DFT results

We ran HSE06 on the point defect Li_Be in LiBeN [No. 14] and found that its transition level above valence band (+1/0) is 0.37 eV, its transition level below conduction band (+1/0) is 3.53 eV, its transition level above valence band (0/-1) is 0.91 eV and its transition level below conduction band (0/-1) is 2.99 eV.
We ran HSE06 on Cl on O's site in Na2Sb4O7 [C2/c] (site 8f at 0.21 0.32 0.04) (remark: further charges may be stable) and found that its transition level above valence band (+1/-1) is 2.69 eV and its transition level below conduction band (+1/-1) is 1.35 eV.